Computed values

| Crystal | Space group | Functional | Calculated smallest direct gap [eV] |
|---|---|---|---|
| C2H2B3N3 | R3m | HSE06 | 4.93 |